Crystal, Symmetry, Functional, Unscreened Drude plasma energy [eV], Lowest unscreened intraband plasma energy over electric-field directions [eV], ħω of the lowest plasmon [eV], Spectral width of the transmission window above the plasmon [eV], Plasmonic FOM (−Re ε/Im ε) at 633 nm, Solar-weighted absorptance of an optically thick sample [%]
TbS2, "P4/nmm, tetragonal", r2SCAN meta-GGA, 5.41, 0.20, 2.52, 0.00, 0.18, 46